With r2SCAN meta-GGA, we obtain for Ca$_{3}$W$_{2}$N$_{6}$ in I4/mmm a lowest zone-centre optic mode frequency (negative when imaginary) of 66.97 1/cm.

Calculations on Mg$_{4}$TeSe$_{3}$ in Pm$\bar{3}$m with DFT (PBEsol) yield a lowest zone-centre optic mode frequency (negative when imaginary) of 51.52 1/cm.

Calculations on SrScZn$_{2}$Ga$_{2}$ in P$\bar{3}$m1 (constrained to the SrYZn$_{2}$Ga$_{2}$ lattice) with r2SCAN meta-GGA yield a lowest zone-centre optic mode frequency (negative when imaginary) of 76.20 1/cm.

With PET-OMat-S (machine-learned potential), we obtain for Cd$_{5}$SeTe$_{4}$ in R3m (-3% (0001) biaxial strain, out-of-plane dimension fixed) a lowest zone-centre optic mode frequency (negative when imaginary) of 18.26 1/cm.